Compound; Space group; Case; Functional; Result
PdSb₀.₂₅Te₀.₇₅; P6₃/mmc; disordered solid solution; r2SCAN; "alloy mixing energy E_mix -1.6 meV/atom; interaction parameter Ω -0.017 eV per shared site; density 8.98 g/cc; relative volume deviation from Vegard's law 0.2 %"
Li4In6Se11; C2; -; r²SCAN+rVV10; calculated band gap 1.57 eV